SrAu9Al3 (#12) by r2SCAN => interband ε_2 at 0.5 eV 100, interband ε_2 at 0.75 eV 83, interband ε_2 at 1 eV 56, interband ε_2 at 1.25 eV 36, interband ε_2 at 1.5 eV 26, interband ε_2 at 2 eV 14
Rb2Mg5Tl3 (I4/mmm) by r2SCAN => interband ε_2 at 3 eV 13, interband ε_2 at 5 eV 1.0
Y2NiS (#63) by r2SCAN => interband ε_2 at 3 eV 6.3, interband ε_2 at 5 eV 4.8
BaCaRh2Si2 (#99) by r²SCAN+rVV10 => interband ε_2 at 0.5 eV 24, interband ε_2 at 0.75 eV 29, interband ε_2 at 1 eV 27, interband ε_2 at 1.25 eV 19, interband ε_2 at 1.5 eV 15, interband ε_2 at 2 eV 12
Nb4BC2 (Cmcm) by r2SCAN => interband ε_2 at 0.5 eV 55, interband ε_2 at 0.75 eV 44, interband ε_2 at 1 eV 43, interband ε_2 at 1.25 eV 37, interband ε_2 at 1.5 eV 36, interband ε_2 at 2 eV 23
YCoC2 (#63) by r2SCAN => interband ε_2 at 0.5 eV 34, interband ε_2 at 0.75 eV 26, interband ε_2 at 1 eV 26, interband ε_2 at 1.25 eV 22, interband ε_2 at 1.5 eV 20, interband ε_2 at 2 eV 17
Na2PdPb (#12) by r2SCAN => interband ε_2 at 0.5 eV 51, interband ε_2 at 0.75 eV 33, interband ε_2 at 1 eV 21, interband ε_2 at 1.25 eV 15, interband ε_2 at 1.5 eV 16, interband ε_2 at 2 eV 10
Y2Ni2Ir2P3 (#119) by r2SCAN => interband ε_2 at 3 eV 16, interband ε_2 at 5 eV 8.8
Hf3Zn2Ga4 (#12) by r2SCAN => interband ε_2 at 3 eV 17, interband ε_2 at 5 eV 14
CuAu4 (#139) by r2SCAN => interband ε_2 at 3 eV 7.1, interband ε_2 at 5 eV 4.9
CaLaY2S4 (#10) by r2SCAN => interband ε_2 at 3 eV 0.97, interband ε_2 at 5 eV 3.5
LaCu2InGe (#129) by r2SCAN => interband ε_2 at 3 eV 13, interband ε_2 at 5 eV 7.8
CaZr2H7 (#107) by r2SCAN => interband ε_2 at 3 eV 7.5, interband ε_2 at 5 eV 4.9
Y2MgIr3Si4 (#115) by r2SCAN => interband ε_2 at 3 eV 8.9, interband ε_2 at 5 eV 8.0
Y2RhAuIn4 (#38) by r2SCAN => interband ε_2 at 3 eV 14, interband ε_2 at 5 eV 7.0
TbRh4B4 (#137) by r2SCAN => interband ε_2 at 0.5 eV 50, interband ε_2 at 0.75 eV 40, interband ε_2 at 1 eV 25, interband ε_2 at 1.25 eV 28, interband ε_2 at 1.5 eV 27, interband ε_2 at 2 eV 19